Computed values

[HSE06+BSE] MgLa2GeO6 (R-3) (remark: doubtful): binding energy of the lowest direct exciton = 0.555 eV, energy of the lowest bright exciton = 5.569 eV, refractive index at 589 nm with excitons = 2.136
[r²SCAN+rVV10] C₁₂H₄₀As₂Mn₃N₈S₈ (P-1, triclinic): energy above hull = 67 meV/atom, cohesive energy = 3.93 eV/atom, density = 1.90 g/cm³
[r2SCAN] Zr₂W₄Zn₃C₃ (C2/c, monoclinic): states at the Fermi level per eV per atom of its element (Zr 4d) = 0.50, states at the Fermi level per eV per atom of its element (W 5d) = 0.68, states at the Fermi level per eV per atom of its element (Zn 3d) = 0.018, states at the Fermi level per eV per atom of its element (C 2p) = 0.086
[HSE06] BaLa₂NiO₅ (Immm, orthorhombic): theoretical band gap = 3.52 eV
[r2SCAN] Si7C2Ge5 (C2), Ga substituting for Si (site 2 of 4), 14.3% Ga: lattice constant a = 11.62 Å, lattice constant b = 5.274 Å, lattice constant c = 8.155 Å, mean distance from the doped site to its nearest neighbour = 2.087 Å, change in volume per atom = 1.476 %
[r2SCAN] Fe2AlSi (P4/mmm): lowest optical phonon at the zone centre (negative if imaginary) = 221.3 cm⁻¹
[r²SCAN+rVV10] ordered In₀.₂Al₀.₈Sb (Imm2, orthorhombic): shear modulus = 30.0 GPa, Young's modulus = 76.1 GPa, Poisson ratio = 0.27, density = 4.57 g/cm³, hydrostatic bulk modulus = 54.8 GPa, universal anisotropy index = 0.47
[r2SCAN] tetragonal lanthanum orthovanadate, temperature: 300 K: lattice thermal conductivity = 8.0 W/(m K), isotopically pure lattice thermal conductivity = 8.1 W/(m K), lattice thermal conductivity in 100 nm grains = 5.5 W/(m K), lattice thermal diffusivity = 3.9 mm²/s, isochoric heat capacity = 2.06 MJ/(m³ K), heat capacity weighted anharmonic linewidth percent of frequency = 1.8
[r2SCAN] FeIr₅ (P-62m, hexagonal): shear modulus = 146 GPa, Young's modulus = 380 GPa, Poisson ratio = 0.31, density = 20.2 g/cm³, hydrostatic bulk modulus = 326 GPa, universal anisotropy index = 0.17
[r²SCAN with spin–orbit coupling] iridium sesquiselenide (R-3c, rhombohedral) (remark: The undoped crystal's own electrons and holes change the coefficient by 10 μV/K or more up to 10¹⁸ per cm³ at 600 K and up to 10¹⁹ at 900 K, and the second set's often at heavier doping and lower temperature too. Those values hang on the gap, and on giving electrons and holes the same relaxation time. r2SCAN usually makes a gap too narrow. HSE06 gives these bands a gap of 1.07 eV): undoped Seebeck coefficient (a, 300 K) = 245 μV/K, undoped Seebeck coefficient (a, 600 K) = 70 μV/K, undoped Seebeck coefficient (a, 900 K) = 25 μV/K, undoped Seebeck coefficient (c, 300 K) = 413 μV/K, undoped Seebeck coefficient (c, 600 K) = 126 μV/K, undoped Seebeck coefficient (c, 900 K) = 58 μV/K
[r2SCAN] SrCuAs (P6₃/mmc, hexagonal), self-trapped hole (STH) (remark: no self-trapped carrier was found): trapping energy = 0.00 eV
[r2SCAN] FeCo₃ (C2/m, monoclinic): elastic constant (C44) = 155 GPa, elastic constant (C55) = 126 GPa, elastic constant (C66) = 159 GPa, elastic constant (C15) = 40.6 GPa, elastic constant (C25) = -1.1 GPa, elastic constant (C35) = -39.9 GPa
[r²SCAN+rVV10] La₂YAs₃ (I4/mmm, tetragonal): elastic constant (C11) = 134 GPa, elastic constant (C12) = 63.5 GPa, elastic constant (C13) = 25.0 GPa, elastic constant (C33) = 175 GPa, elastic constant (C44) = 35.4 GPa, elastic constant (C66) = 73.7 GPa
[HSE06 with spin–orbit coupling] LiY₃Si₂O₈F₂ (C2/c, monoclinic), hole-type charge carriers (remark: The holes are so heavy that they may hop rather than move in bands, which the calculation assumes): Seebeck coefficient at 300 K (doping 1e+18 per cm³) = 718 μV/K, Seebeck coefficient at 300 K (doping 1e+19 per cm³) = 519 μV/K, Seebeck coefficient at 300 K (doping 1e+20 per cm³) = 322 μV/K
[r²SCAN+rVV10] CsYGeS3 (P21/m): field gradient Vzz (Ge) = -10.3 ×10²¹ V/m², field gradient's asymmetry (Ge) = 0.19, quadrupole coupling size (Ge) = 48.8 MHz, highest NQR line (Ge) = 8.12 MHz
[r²SCAN+rVV10 with HSE06 band edges] silver(111) coating on yttrium disilicate (110) (thortveitite structure): electron barrier = 2.74 eV
[HSE06] CaSnN₂O₈ (C2/m, monoclinic): volume = 11.1 Å³ per atom
[r²SCAN+U shifted to the HSE06 gap] Nd2CoMnO6 (P21/c) (remark: 4f levels left out): theoretical onset above band gap = 0.53 eV, onset of direct absorption at 10 per μm = 3.03 eV, direct absorption at 589 nm = 0.00 per μm, efficiency of an ideal solar cell 0.5 μm thick by direct absorption = 3.7 %
[r²SCAN+rVV10] TiTe5 (Cmcm): shear modulus = 11 GPa, Young's modulus = 30 GPa
[r2SCAN] Pd7Pt2Ga2 (Imm2): field gradient Vzz (Ga) = -2.26 ×10²¹ V/m², field gradient's asymmetry (Ga) = 0.58, quadrupole coupling size (Ga) = 9.35 MHz, highest NQR line (Ga) = 4.93 MHz
[r2SCAN] LiSr₃Be₃(BO₃)₃F₄ (R3m, rhombohedral): elastic constant (C11) = 142 GPa, elastic constant (C12) = 60.7 GPa, elastic constant (C13) = 44.7 GPa, elastic constant (C33) = 93.9 GPa, elastic constant (C44) = 31.4 GPa, elastic constant (C14) = 12.4 GPa
[r2SCAN] Nb2Co2Zn (P4/mbm): permittivity at 633 nm (ε1) = 11, permittivity at 633 nm (ε2) = 31
[rVV10] ordered WSe₀.₅Te₁.₅ (Cm, monoclinic): lowest optical phonon at the zone centre (negative if imaginary) = 20.28 cm⁻¹
[SCAN] CB4Cl6O (R3m), at 4 GPa: theoretical smallest direct gap = 4.380 eV